According to DFT-r2SCAN, tetragonal LaAg2Si2 (P4/nmm) has a wavelength of the reflectance dip of 720 nm and a reflectance at the local minimum of the reflection spectrum of 46 %. At the DFT-r2SCAN level, orthorhombic La4PtAg3 (Pmm2) shows a wavelength of the reflectance dip of 400 nm and a reflectance at the local minimum of the reflection spectrum of 37 %. According to DFT-r2SCAN, tetragonal Zr5MoRu4 (P4/mmm) has a wavelength of the reflectance dip of 440 nm and a reflectance at the local minimum of the reflection spectrum of 50 %. At the DFT-r2SCAN level, monoclinic Rh8Pt3 (C2/m) shows a wavelength of the reflectance dip of 400 nm and a reflectance at the local minimum of the reflection spectrum of 75 %. At the DFT-r2SCAN level, tetragonal Hf2NbRu3 (P4/mmm) shows a wavelength of the reflectance dip of 700 nm and a reflectance at the local minimum of the reflection spectrum of 49 %. According to DFT-r2SCAN, monoclinic Mg3CuIn (C2/m) has a wavelength of the reflectance dip of 720 nm and a reflectance at the local minimum of the reflection spectrum of 63 %. According to DFT-r2SCAN, cubic Cr6AlSi (Pm-3) has a wavelength of the reflectance dip of 580 nm and a reflectance at the local minimum of the reflection spectrum of 53 %. According to DFT-r2SCAN, ZrCoGe (P4/nmm) has a wavelength of the reflectance dip of 500 nm and a reflectance at the local minimum of the reflection spectrum of 42 %. At the r2SCAN+rVV10 level, trigonal CrTeS (P3m1) shows a wavelength of the reflectance dip of 410 nm and a reflectance at the local minimum of the reflection spectrum of 35 %. According to DFT-r2SCAN, hexagonal AmZn5 (P6/mmm) has a wavelength of the reflectance dip of 490 nm and a reflectance at the local minimum of the reflection spectrum of 54 %. According to DFT-r2SCAN, hexagonal SrCu6Sb4 (P-6) has a wavelength of the reflectance dip of 440 nm and a reflectance at the local minimum of the reflection spectrum of 50 %. At the DFT-r2SCAN level, MgAu7 (Fm-3m) shows a wavelength of the reflectance dip of 510 nm and a reflectance at the local minimum of the reflection spectrum of 43 %.